DFT results

formula & symmetry & system & method & remark & surface energy [J m-2] & measured \\
\hline
Ca3Ga2P4 (110) surface & C2/c, #15 & outermost layer P, subsurface Ga & r2SCAN & - & 0.80 & - \\
V3WCr & C2/m & (001) surface, 17.5 Å film & N12 & doubtful: it includes the strain energy of another functional's geometry & 3.16 & - \\
Ba6Sr2Ni & Fm-3m & (110) surface & r2SCAN & - & 0.33 & - \\
LaMoN3 (010) surface & Cm, #8 & - & r2SCAN & - & 1.35 & - \\
Y2Ga7 & C2/m & (11-2) surface & r2SCAN & - & 0.77 & - \\
Zr5CN4 (10-11) surface & R-3m, #166 & outermost layer a half layer of Zr, subsurface N, Zr, N, Zr and C & r2SCAN & - & 2.60 & - \\
FeMoF6 & C2/m & (001) surface & r²SCAN+U & may be polar & 0.62 & - \\
LaRh2Sn4 & Pnma & (001) surface, ending in Sn over Rh (out of RhSn), half a plane of La, Sn (out of RhSn), Sn, Sn and 2 Rh & r2SCAN & - & 1.05 & - \\
MgSc2Ge2 (100) surface & P4/mbm, #127 & t_film = 13.9 Å & r2SCAN & - & 1.49 & - \\
V2Ru (10-10) surface & P-3m1, #164 & t_film = 10.7 Å & PBEsol & - & 3.07 & - \\
Lu2O2(SO4) & C2/c, #15 & (101) slab & r2SCAN & - & 0.82 & - \\
FeCo2Ni2 (11-20) surface & R3m, #160 & t_film = 3.7 Å & PBEsol & - & 2.76 & - \\
MnFeB (10-11) surface & P63mc, #186 & treated as non-magnetic & PBEsol & - & 3.36 & - \\
Cu2Ge & P4/nmm & (100) surface, 9.2 Å film & HISS & doubtful: it includes the strain energy of another functional's geometry & 1.17 & - \\
CsTbS2 & R-3m & (10-14) surface, ending in S over CsTb & r²SCAN+rVV10 & - & 0.48 & - \\
Ta2Co2GeSi (112) surface & I-42d, #122 & treated as non-magnetic & r2SCAN & may be polar & 2.65 & - \\
In3AsS3 (21-31) surface & R3m, #160 & - & r²SCAN+rVV10 & - & 0.39 & - \\
Mg4InAsSe4 (11-20) surface & R3m, #160 & - & r2SCAN & - & 0.53 & - \\
KSrNi2Ti8N12 (100) surface & C2/m, #12 & - & r2SCAN & - & 0.36 & - \\
HgBe3Te4 & Pmn21 & (120) surface & r²SCAN+rVV10 & - & 0.41 & - \\
CaMg3GeN4 (010) surface & Cm, #8 & - & r2SCAN & - & 1.65 & - \\
Y4CN (011) surface & Imma, #74 & outermost layer a half layer of C, subsurface 3 Y & r2SCAN & - & 1.47 & - \\
Pb3O(OH)2I2 & C2/m & (100) surface, ending in I over Pb & r2SCAN & - & 0.21 & - \\
FeB-type NdPt (001) surface & - & - & r2SCAN & - & 1.12 & - \\
MgO & P63mc & (11-20) surface, 8.1 Å film & PBEsol & - & 1.44 & MgO (phase not stated): surface energy 1.2 J/m² (single crystal, effective cleavage initiation energy, approximate mean, precracked and tested at 77 K, double-cantilever beam cleavage) \\
beta-SnB4O7 (010) surface & - & outermost layer Sn (out of SnB2), subsurface 2 O, 2 B (out of SnB2) and O & r2SCAN & - & 0.51 & - \\
CaC6 (10-10) surface & R-3m, #166 & t_film = 5.0 Å & HSEsol & doubtful: it includes the strain energy of another functional's geometry & 2.90 & - \\
wurtzite CuH (21-30) surface & - & - & r2SCAN & - & 0.52 & - \\
CoB (210) surface & Pnma, #62 & treated as non-magnetic & r2SCAN & - & 2.43 & - \\
orthorhombic CsCaI3 (001) surface & - & outermost layer 2 I, subsurface I & r²SCAN+rVV10 & - & 0.28 & - \\
Ge(SO3)2 (10-1) surface & P21/c, #14 & outermost layer O, subsurface O and O & r2SCAN & - & 0.74 & - \\
BaCuSb (11-20) surface & P63/mmc, #194 & t_film = 9.1 Å & WC & doubtful: it includes the strain energy of another functional's geometry & 0.67 & - \\